Within r²SCAN with spin–orbit coupling, monoclinic Ag₂ZrTe₃ [#12] (remark: The undoped crystal's own electrons and holes change the coefficient by 10 μV/K or more up to 10¹⁹ per cm³ at 600 K and up to 10²⁰ at 900 K, and the second set's often at heavier doping and lower temperature too. Those values hang on the gap, and on giving electrons and holes the same relaxation time. r2SCAN usually makes a gap too narrow) is found to have a lowest principal conductivity over scattering time at 300 K without doping of 0.00016 ×10¹⁸ per Ω m s, a lowest principal conductivity over scattering time at 600 K without doping of 0.042 ×10¹⁸ per Ω m s and a lowest principal conductivity over scattering time at 900 K without doping of 0.31 ×10¹⁸ per Ω m s.
Within mBJ, monoclinic ordered CuIn₀.₅Al₀.₅O₂ [#10] (under 4.5 GPa pressure) (remark: doubtful) is found to have a directionally averaged hole effective mass (harmonic mean) of 1.323 m₀.